Simulation summary

r²SCAN shifted to the HSE06 gap run on PaNpO4 (R-3m) finished: ideal solar cell efficiency for a 0.5 μm thick absorber with direct absorption only = 30.2 %